DFT results

When O vacancy in amorphous La2Hf2O7 (mean over sites) is calculated with hybrid DFT (HSE06) (remark: this method failed its lab check; a learned potential made the glass), the effective Hubbard U in charge state +1 is 0.32 eV, the effective Hubbard U in charge state 0 is 0.51 eV and the effective Hubbard U in charge state -1 is 0.30 eV.

When ScMn3Ge2 [P63/mmc] is calculated with DFT (r2SCAN), the log-log slope of magnetic moment versus volume is 0.66 and the bulk modulus of elasticity is 84.1 GPa.